Calculated properties

ordered Hf0.75Zr0.25N (space group Pm-3m) was studied in a learned potential, Reuss's bound at 300 K, on a structure that the potential relaxed and DFT didn't, where its Reuss-averaged bulk modulus BR at 300 K (ML potential) equals 275.1 GPa.